aluminum monosulfide [P63/mmc, no. 194] by rev-vdW-DF2 -> ΔE_f -1.0 eV per atom
Sc4RuCo [I422, no. 97] by rVV10 -> theoretical energy gap 0.0 eV
C4H5AgN4S2 [P-1, no. 2] by r2SCAN+rVV10 -> electron effective mass in a direction tilted 10 degrees from the a axis 1.8 m_e, electron effective mass at 20° from [1−11] 3.2 m_e, electron effective mass at 23° from [011] 16 m_e
Mn3ZnGe2 [P6/mmm, no. 191], on the lattice of Mn3SnGe2 by DFT (LDA) -> net magnetic moment μ 0.9 Bohr magnetons per atom
CuAlGeTe4 [I-4, no. 82] by r2SCAN+rVV10 -> average volume per atom 29 Å^3/atom
YPdZn [P31m, no. 157], Ga(Zn), 1 in 9 by DFT (r2SCAN) -> substitutional energy -0.5 eV
La4GeAs2Se [P2/m, no. 10] by r2SCAN+rVV10 -> Se 4p contribution to N(E_F) in states per eV per Se atom 0.009
Ba2InZrO6 [Fm-3m] by DFT (r2SCAN) -> density of states at the Fermi energy 0.56 per eV per atom
Na5OsO4N [Cmcm] by DFT (r2SCAN) -> a-axis electron effective mass 1.7 m_e, electron m* (∥ b) 3.0 m_e, m_e* along c 3.1 m_e
Ba2SrTeO6 [C2/m, no. 12] by DFT (r2SCAN) -> vibrational Helmholtz free energy at 50 K 55 meV atom⁻¹, vibrational Helmholtz free energy at 100 K 51 meV atom⁻¹, vibrational Helmholtz free energy at 200 K 37 meV atom⁻¹, vibrational Helmholtz free energy at 298 K 14 meV atom⁻¹, vibrational Helmholtz free energy at 600 K -94 meV atom⁻¹, vibrational Helmholtz free energy at 1000 K -293 meV atom⁻¹
Mg2ScTi3C2Sn2 [Fmmm] by hybrid DFT (HSE06) -> N(E) within ~0.4 eV of E_F 0.476 states/eV per atom, maximum zone-centre vibrational frequency of the computational cell 624.0 cm⁻¹, excess enthalpy over a mechanical mixture of P4/mmm MgSc2CSn and P4/mmm MgTi2CSn 23.23 meV atom⁻¹
sapphire (aluminum oxide), Mg(Al)-Y(Al) complex by DFT (r2SCAN) -> (2+/+) level relative to the valence band maximum -0.39 eV, (+/0) level relative to the valence band maximum -0.10 eV, acceptor ionization energy (0/−) 0.53 eV
vanadium-gallium [P4/mmm, no. 123] by DFT (r2SCAN) -> V 3d contribution to N(E_F) in states per eV per V atom 0.65, Ga 4s contribution to N(E_F) in states per eV per Ga atom 0.003, Ga 4p contribution to N(E_F) in states per eV per Ga atom 0.075
LaSc2O4 [Fd-3m, no. 227] by DFT (r2SCAN) -> La 5d contribution to N(E_F) in states per eV per La atom 0.29, La 4f contribution to N(E_F) in states per eV per La atom 0.38, Sc 3d contribution to N(E_F) in states per eV per Sc atom 0.81, O 2p contribution to N(E_F) in states per eV per O atom 0.045
Pd0.5Ir0.5F4 [Fdd2], random alloy by DFT (r2SCAN) -> ΔH_mix -12.1 meV atom⁻¹, ΔH_mix/[x(1 − x)] -0.243 eV per shared site, net spin magnetic moment per atom 0.10 Bohr magnetons per atom, density 5.90 g/cc, relative volume of mixing ΔV_mix/V_Vegard 0.3 %
CuC2N8·H2O [C2/c] by DFT (r2SCAN) -> Pugh's ductility index (B/G) 2.55, longitudinal elastic wave velocity (v_l) 5.67 km/s, transverse acoustic velocity 2.88 km/s, mean sound speed 3.23 km/s, Θ_D 440 K, minimum phonon thermal conductivity 1.3 W/(m K)
Ba4AgBi [C2/c, no. 15] by DFT (r2SCAN) -> total DOS at the Fermi energy calculated with SOC 0.70 per eV per atom
junction between Al0.25Ga0.75N and AlN (substrate: AlN(0001)) by HSE06 + SOC (remark: this method failed a lab check: barrier for holes) -> valence-band offset (Al0.25Ga0.75N minus AlN) 0.642 eV
interface between Pd(001) and Hf-terminated orthorhombic perovskite-type SrHfO3(010) by r2SCAN+rVV10 (remark: this method failed a lab check: a work of adhesion's change between two substrates) -> ideal work of separation (W_sep) 1.50 J/m², work of adhesion (limited to the metal's work of cohesion) 1.50 J/m², Young's contact angle 107 °
Rb4LaCe3S8 [R-3m, no. 166] by r2SCAN+rVV10 -> m_e* (∥ ab) 3.4 m_e, m_e* along c 2.1 m_e
NaCdSbS3 [C2/c, no. 15] by DFT (r2SCAN) -> r2SCAN band gap without spin-orbit coupling 1.92 eV
HfMn12 [C2] by DFT (r2SCAN) -> average QTAIM atomic volume of Hf 16.4 Å^3, average QTAIM atomic volume of Mn 14.6 Å^3
Sr2MgPt4Al3 [P-4m2, no. 115] by DFT (r2SCAN) -> unscreened intraband plasma energy 4.84 eV, minimum Drude plasma frequency over polarization directions 3.99 eV, lowest plasmon energy 11.55 eV, localized surface plasmon resonance quality factor −ε_1/ε_2 at 633 nm 0.69, total solar absorptance of an opaque surface 32 %, luminous transmittance T_lum for a 10 nm thin film 34 %
LiCrW2O8 [C2/c] by r2SCAN+U -> electron m* at 15° relative to the c axis 2.4 m_e, electron m* (∥ b) 4.3 m_e, electron mass in a direction 15° away from the perpendicular to the b–c plane 5.3 m_e